Simulation summary

Calculations on SrTe2 in I4/mcm with r²SCAN+rVV10 yield an average Sr vibrational frequency ωav of 104 cm⁻¹ and an average Te vibrational frequency ωav of 92 cm⁻¹.
Calculations on CoNi₇ in P6̄m2 with r2SCAN yield an average Co vibrational frequency ωav of 201 cm⁻¹ and an average Ni vibrational frequency ωav of 196 cm⁻¹.
Calculations on CuNi₉O₁₀ in P1̄ with r²SCAN+U yield an average Cu vibrational frequency ωav of 204 cm⁻¹, an average Ni vibrational frequency ωav of 230 cm⁻¹ and an average O vibrational frequency ωav of 409 cm⁻¹.
Calculations on CsErZnTe₃ in Cmcm with r²SCAN+rVV10 yield an average Cs vibrational frequency ωav of 55 cm⁻¹, an average Er vibrational frequency ωav of 91 cm⁻¹, an average Zn vibrational frequency ωav of 129 cm⁻¹ and an average Te vibrational frequency ωav of 101 cm⁻¹.
With r²SCAN+rVV10, we obtain for InSbTe₂ in R3m a first moment of the normalized phonon density of states of 76 cm⁻¹, a Debye temperature from the mean lattice vibrational frequency of 145 K, a maximum phonon gap width Δω_max of 0 cm⁻¹, a zero-point energy (ZPE) of 14.1 meV/atom and a cv at 298 K of 0.200 J/(g K).
Calculations on Cs2Au2SnS4 in Fddd with r²SCAN+rVV10 yield an average Cs vibrational frequency ωav of 55 cm⁻¹, an average Au vibrational frequency ωav of 75 cm⁻¹, an average Sn vibrational frequency ωav of 142 cm⁻¹ and an average S vibrational frequency ωav of 241 cm⁻¹.
With r2SCAN, we obtain for Sc₄Co₇Ge₆ in Im3̄m an average Sc vibrational frequency ωav of 216 cm⁻¹, an average Co vibrational frequency ωav of 210 cm⁻¹ and an average Ge vibrational frequency ωav of 191 cm⁻¹.
Calculations on BaZnOTe in P6₃mc with r²SCAN+rVV10 yield an average Ba vibrational frequency ωav of 98 cm⁻¹, an average Zn vibrational frequency ωav of 148 cm⁻¹, an average O vibrational frequency ωav of 348 cm⁻¹ and an average Te vibrational frequency ωav of 104 cm⁻¹.
With r2SCAN, we obtain for Zr₅Ga₂C₃ in R3̄m an average Zr vibrational frequency ωav of 203 cm⁻¹, an average Ga vibrational frequency ωav of 113 cm⁻¹ and an average C vibrational frequency ωav of 538 cm⁻¹.
Calculations on apatite-type NaSr₃Gd(PO₄)₃F with r2SCAN yield an average Na vibrational frequency ωav of 169 cm⁻¹, an average Sr vibrational frequency ωav of 140 cm⁻¹, an average Gd vibrational frequency ωav of 134 cm⁻¹, an average P vibrational frequency ωav of 646 cm⁻¹, an average O vibrational frequency ωav of 490 cm⁻¹ and an average F vibrational frequency ωav of 240 cm⁻¹.
Calculations on SrMnPF in P4/nmm with r2SCAN yield an average Sr vibrational frequency ωav of 131 cm⁻¹, an average Mn vibrational frequency ωav of 184 cm⁻¹, an average P vibrational frequency ωav of 249 cm⁻¹ and an average F vibrational frequency ωav of 260 cm⁻¹.